Calculated properties

According to PET-MAD, harmonic, on a structure that the potential relaxed and DFT didn't, tetragonal Hf₂GeN₄ (I4̄2d, tetragonal) has an edge ratio ν_high/ν_low of the lowest-lying vibrational band gap predicted by an ML potential (1 for a gapless spectrum) of 1.06, a vibrational zero-point energy calculated with a machine learning force field of 74.3 meV per atom and a vibrational entropy at 298 K by a learned potential of 131.6 J/(mol K).
According to r2SCAN+U, cubic VTa₃Ba₄O₁₂ (Im3̄m, cubic) has an E above hull of 29 meV per atom, a DOS at the Fermi level of 0.14 per eV per atom, a bare linear specific-heat coefficient γb of 6.8 mJ/(mol K²), a crystal density of 8.10 g/cc and a formation enthalpy with spin-orbit coupling of -3.261 eV per atom.
At the r2SCAN+rVV10 level, monoclinic La₅SrTe₆ (C2/m, monoclinic) shows an E above hull of 19 meV per atom, a cohesive energy per atom of 5.03 eV per atom, a DOS at the Fermi level of 0.58 per eV per atom, a bare linear specific-heat coefficient γb of 16.4 mJ/(mol K²), a crystal density of 6.28 g/cc and a formation enthalpy with spin-orbit coupling of -1.850 eV per atom.
According to r2SCAN, cubic Al₂MnV (F4̄3m, cubic) has an E above hull of 59 meV per atom, a cohesive energy per atom of 4.06 eV per atom, a DOS at the Fermi level of 0.48 per eV per atom, a bare linear specific-heat coefficient γb of 4.52 mJ/(mol K²) and a crystal density of 4.78 g/cc.